DFT results

BaScAsH2 (Cmcm) / r²SCAN / unit-cell volume 376.4 Å³ / number of atoms in the cell 20 / volume per atom 18.82 Å³
trigonal ZnCo3Mn5Ta3 (P3m1, No. 156) / GGA-PBEsol / volume of the unit cell (Z = 1) 146.4 Å³
orthorhombic RbCl3 (Pnma, No. 62) / HSE / unit cell volume (Z = 4) 516.8 Å³
orthorhombic Cd8SSe2Te5 (Pmm2, No. 25) / HSE / volume of the unit cell 517.5 Å³ / number of formula units Z 1
PbHfO3 (Pna21) / r²SCAN / unit cell volume 282.2 Å³ / number of formula units Z 4
trigonal AlIn5As2Sb4 (P3m1, No. 156) / GGA-PBEsol / volume of the unit cell 377.6 Å³ / number of atoms in the cell 12
rhombohedral InSi2 (R-3m, No. 166) / HSE12s / cell volume (hexagonal axes, Z = 3) 191.0 Å³ / volume per atom 21.22 Å³
tetragonal Co3Ta (I4/mmm, No. 139) / r²SCAN (remark: doubtful) / cell volume V 96.88 Å³ / number of atoms in the cell 8
orthorhombic PbK2S3 (Cmc21, No. 36) / r2SCAN+rVV10 / unit cell volume 719.3 Å³ / number of formula units Z 4
triclinic MoCu2O4 (P-1, No. 2) / r2SCAN+U / cell volume V 348.3 Å³ / number of formula units Z 4 / volume per atom 12.44 Å³
tetragonal Co3NbTi4 (P4/mmm, No. 123) / GGA-PBEsol / cell volume (Z = 1) 110.2 Å³
rhombohedral Sn2SeI2 (R-3m, No. 166) / r2SCAN+rVV10 / cell volume V (hexagonal axes, Z = 3) 519.6 Å³ / volume per atom 34.64 Å³
TiW3 (Fm-3m) / r²SCAN / cell volume V 252.3 Å³ / number of atoms in the cell 16 / volume per atom 15.77 Å³
tetragonal Ir2Mn (I4/mmm, No. 139) / r2SCAN+rVV10 / unit cell volume 82.02 Å³ / number of formula units Z 2
tetragonal ZnMnAgAsTe4 (I-4, No. 82) / r²SCAN / cell volume V (16 atoms) 508.3 Å³ / volume per atom 31.77 Å³
LiLa2FeO6 (Pmna) / r2SCAN+U / unit cell volume (20 atoms) 230.2 Å³